Calculated properties

Calculations on electrons in Cu2AuSbS4 (I-42m) with r²SCAN+SOC (remark: The undoped crystal's own electrons and holes change the coefficient by 10 μV/K or more up to 10²⁰ per cm³ at 300 K, up to 10²⁰ at 600 K and up to 10²¹ at 900 K, and the second set's often at heavier doping and lower temperature too. Those values, of which some even have their sign reversed, hang on the overlap, and on giving electrons and holes the same relaxation time. r2SCAN can close a real gap. HSE06 gives these bands a gap of 0.34 eV) yield a highest power factor over relaxation time (300 K) of 5.0 ×10¹⁰ W/(m K² s), a highest power factor over relaxation time (600 K) of 12 ×10¹⁰ W/(m K² s) and a highest power factor over relaxation time (900 K) of 17 ×10¹⁰ W/(m K² s).

With DFT (r2SCAN), we obtain for GeV2O4 (Fd-3m) a bulk modulus of 193 GPa.

With DFT (r2SCAN), we obtain for TaSn (P213) a formation energy of 0.1 eV/atom.

Calculations on SrCoIrO6 (P312) with r²SCAN+U yield a net magnetic moment of 0.0 μB/atom.

With DFT (r2SCAN), we obtain for VCaNaO4 (#63) a nearest neighbours (V–O) of 1.70 Å, a nearest neighbours (Ca–O) of 2.26 Å and a nearest neighbours (Na–O) of 2.33 Å.

Calculations on substitutional C on the As site (CAs) in Ga4CdAs4S (#160) (site 3a at 0 0 0.25) with DD-RSH-CAM yield a transition level above valence band (0/-1) of 0.04 eV and a transition level below conduction band (0/-1) of 1.39 eV.

With hybrid DFT (HSE06), we obtain for ScNb2Mn3 (P4/mmm) (at 4 GPa) a computed band gap of 0.0 eV.

Calculations on electrons in the conduction band of SrBa4F10 (#87) with HSE06+SOC yield a highest power factor over relaxation time (300 K) of 2.9 ×10¹⁰ W/(m K² s), a highest power factor over relaxation time (600 K) of 8.5 ×10¹⁰ W/(m K² s) and a highest power factor over relaxation time (900 K) of 15 ×10¹⁰ W/(m K² s).